With SCAN+rVV10, we obtain for TiAuZn$_{2}$ (space group #216) a unit cell volume (Z = 4) of 238.0 Å³. Calculations on CaOBr (space group #12) with optB88-vdW yield a unit cell volume of 261.7 Å³, a number of atoms in the cell of 12 and a volume per atom of 21.81 Å³.